First-principles data

Q: What does DFT (r2SCAN) give for AuPtF6 (C2/m, monoclinic)?
A: The volume of the conventional unit cell (Z = 2) is 241.9 Å³.

Q: What does DFT (r2SCAN) give for Co4Mg3Ge3 (P4/mmm, tetragonal)?
A: The volume of the conventional unit cell (10 atoms) is 156.2 Å³.

Task: estimate the DFT (r2SCAN) result for RhCeTe (F-43m, cubic).
Answer: volume of the conventional unit cell (12 atoms) 296.5 Å³ and volume per atom 24.71 Å³

Q: What does DFT (PBEsol) give for NbYBa2O6 (Fm-3m, cubic)?
A: The volume of the conventional unit cell is 594.0 Å³ and the number of formula units Z is 4.